DFT results

When Y7SbAs5 (Cmcm) is calculated with r2SCAN+rVV10, the states at Fermi level with spin-orbit coupling is 0.28 per eV per atom.